Simulation summary

Within r2SCAN, ScBaO$_3$ (Pm$\bar{3}$m) is found to have a Curie point T$_c$ of 323 K, a mean-field transition temperature T$_{MF}$ of 437 K, a paramagnetic Curie–Weiss temperature of 437 K and a magnon band width of 1140 meV. Within r2SCAN, RuCo$_2$Sc$_6$ (Immm) is found to have a Curie point T$_c$ of 89 K, a mean-field transition temperature T$_{MF}$ of 207 K, a paramagnetic Curie–Weiss temperature of 198 K and a magnon band width of 289 meV. Within r2SCAN, IrMn$_4$V$_5$ (P4/mmm) (remark: may be wrong, to judge by measurements) is found to have a Curie point T$_c$ of 2540 K, a mean-field transition temperature T$_{MF}$ of 3640 K, a paramagnetic Curie–Weiss temperature of -5990 K and a magnon band width of 937 meV. Mn$_3$O$_2$F$_4$ (Pmn2$_1$) was studied in r2SCAN+U, where its Curie point T$_c$ equals 198 K, its mean-field transition temperature T$_{MF}$ equals 367 K, its paramagnetic Curie–Weiss temperature equals 354 K, its magnon band width equals 77 meV, its spin wave stiffness D equals 44 meV Å² and its micromagnetic exchange stiffness equals 2.2 pJ/m. Pt$_2$Eu (Fd$\bar{3}$m) was studied in r2SCAN+U, where its Curie point T$_c$ equals 159 K, its mean-field transition temperature T$_{MF}$ equals 183 K, its paramagnetic Curie–Weiss temperature equals 183 K and its magnon band width equals 19 meV. Measurements on Pt2Eu (Fd-3m) find a Curie temperature of 105 K. Fe$_2$TlBr$_6$Cl$_2$ (P$\bar{3}$) was studied in r2SCAN+U+rVV10, where its Curie point T$_c$ equals 330 K, its mean-field transition temperature T$_{MF}$ equals 518 K, its paramagnetic Curie–Weiss temperature equals 518 K and its magnon band width equals 85 meV. MoMnBaO$_6$ (P312) was studied in r2SCAN+U, where its Curie point T$_c$ equals 2.7 K, its mean-field transition temperature T$_{MF}$ equals 3.8 K, its paramagnetic Curie–Weiss temperature equals 3.8 K, its magnon band width equals 1.0 meV, its spin wave stiffness D equals 2.7 meV Å² and its micromagnetic exchange stiffness equals 0.02 pJ/m. FeCoCaF$_6$ (P4$_2$nm) was studied in r2SCAN+U, where its Curie point T$_c$ equals 31 K, its mean-field transition temperature T$_{MF}$ equals 50 K, its paramagnetic Curie–Weiss temperature equals -47 K, its magnon band width equals 8.6 meV, its spin wave stiffness D equals 97 meV Å² and its micromagnetic exchange stiffness equals 0.33 pJ/m.